r2SCAN gives Mo4GaSiC2 (P-6m2) an imaginary part of the dielectric constant due to interband transitions at 3 eV of 16 and an imaginary part of the dielectric constant due to interband transitions at 5 eV of 12.

r2SCAN gives interstitial O at the TiSi(111)/Si(001) interface (at a coverage of 1.12 × 10¹⁴ atoms cm⁻²) (remark: another sort of site lies lower; an idealized interface; this method failed its lab check) a segregation energy from bulk Si of -0.79 eV, a segregation energy from bulk TiSi of -1.99 eV, a partition energy in TiSi relative to Si of 1.20 eV and an electron Schottky barrier height shift, doped minus undoped of 0.01 eV.

r2SCAN predicts that NiIr4 (I4/m, no. 87) has a size of the spin moment per nickel atom with spin-orbit interaction included of 0.57 Bohr magnetons and a net spin moment μS from a spin-orbit calculation of 0.94 μB per formula unit.

r2SCAN gives SrRh6B4 (P6/mmm, no. 191) a bulk modulus of 194 GPa.

PET-OMat-S (machine-learned potential) gives TiNb2Si2C5 (R3m, no. 160) (at the lattice parameters of HfNb2Si2C5) a lowest ω_opt(Γ) (< 0 if imaginary) of 67.18 cm^-1.

r2SCAN+U gives V2MoO6 (P42/mnm) a real dielectric function ε1(633 nm) of 3.4 and a dielectric loss factor ε″ at 633 nm wavelength of 2.3.

PBEsol gives Ba3As2P (P-62m, no. 189) (remark: doubtful: the gap is so narrow that the bands may be inverted) a directionally averaged hole effective mass (harmonic mean) of 0.655 m_0.

r2SCAN predicts that Pd3PtB (Immm, no. 71) has an orbital-resolved DOS at EF for Pd 4d (eV⁻¹ per Pd atom) of 0.26, an orbital-resolved DOS at EF for Pt 5d (eV⁻¹ per Pt atom) of 0.25 and an orbital-resolved DOS at EF for B 2p (eV⁻¹ per B atom) of 0.16.

r2SCAN+rVV10 predicts that tetragonal V8N(100) with a WC-type MoP(10-10) overlayer has a W_sep of 5.25 J m-2, a smallest cross-interface atomic separation of 2.24 Å and a Φ(MoP) − Φ(V8N) of 0.55 eV.

LDA gives PdSnSe4 (C2/m) (started as C2/m) a formation energy per atom of -0.35 eV/atom.

r2SCAN+rVV10 gives orthorhombic Ba2ZnSb2(010) with a fcc Pt(111) overlayer (remark: this method failed a lab check: work of separation) a W_sep of 2.03 J m-2.

HSE06 predicts that ZrCdAl2 (P4/mmm, no. 123) (at the lattice parameters of ZrGaAl2) has a calculated energy band gap of 0.00 eV.

HSE06 gives K2Ag(CO3)2 (C2/m, no. 12) a calculated energy band gap of 1.86 eV.

HSE06 predicts that Hg4SiS6 (Cc, no. 9) has a calculated energy band gap of 1.32 eV.

r2SCAN predicts that the (100) surface plane of CoCuAl (P2_1/m, no. 11) (thickness t = 15.4 Å) has a N(E) within ~0.2 eV of EF of 0.465 states/eV per atom, a spin polarization ratio near the Fermi energy of -35.23 % and a largest on-site spin moment of 1.790 Bohr magnetons.

r2SCAN+rVV10 predicts that AuSnBi2 (P4/nmm, no. 129) has a volume per atom of 28.5 Å^3/atom.

r2SCAN + SOC predicts that LaPdP (P6_3/mmc, no. 194) (remark: The undoped crystal's own electrons and holes change the coefficient by 10 μV/K or more up to 10²⁰ per cm³ at 300 K, up to 10²¹ at 600 K and up to 10²¹ at 900 K, and the second set's often at heavier doping and lower temperature too. Those values, of which some even have their sign reversed, hang on the overlap, and on giving electrons and holes the same relaxation time. r2SCAN can close a real gap. HSE06 gives these bands no gap) has an intrinsic a-axis thermopower at 300 K of -4 uV/K, an intrinsic a-axis thermopower at 600 K of -3 uV/K, a Seebeck coefficient Sc of the undoped material at 300 K of -7 uV/K, a Seebeck coefficient Sc of the undoped material at 600 K of -38 uV/K and a Seebeck coefficient Sc of the undoped material at 900 K of -84 uV/K.

PET-OMat-S (machine-learned potential) gives Pb4Cd2S3Se3 (C2/m) (+1.5% uniaxial strain along [010]) a lowest ω_opt(Γ) (< 0 if imaginary) of -44.82 cm^-1.

r2SCAN+rVV10 predicts that SnBSe3 (P1, no. 1) has an ω_max of 649 cm^-1, an ωLO,max at Γ of 649 cm^-1, a phonon band centre of 222 cm^-1, a ΘD from the first moment of the phonon DOS of 427 K, a largest gap in the phonon spectrum of 290 cm^-1 and a zero-point energy correction of 41.4 meV/atom.

r2SCAN predicts that Sn5Bi (P6/mmm, no. 191) has an orbital-resolved DOS at EF for Sn 5s (eV⁻¹ per Sn atom) of 0.078, an orbital-resolved DOS at EF for Sn 5p (eV⁻¹ per Sn atom) of 0.35, an orbital-resolved DOS at EF for Bi 6s (eV⁻¹ per Bi atom) of 0.040 and an orbital-resolved DOS at EF for Bi 6p (eV⁻¹ per Bi atom) of 0.34.

HSE06+D3 predicts that Hf2TiSSe5 (P3m1, no. 156) (+1% (0001) biaxial strain) has a strain perpendicular to the (0001) plane of -0.408 %.

r2SCAN+rVV10 gives CaLa2Se4 (I-42d, no. 122) a bulk modulus of 62 GPa.

r2SCAN+rVV10 predicts that GaSe2 (P-1, no. 2) has an energy above hull (E_hull) of 98 meV/atom, a cohesive energy (E_coh) of 3.29 eV/atom and a density of 4.87 g/cc.

DD-RSH-CAM predicts that Sb on Sn's site in MgSnN2 (I-42d) has a (+1/0) thermodynamic transition level above the valence band edge of 2.55 eV and a (+1/0) thermodynamic transition level below the conduction band edge of 0.03 eV.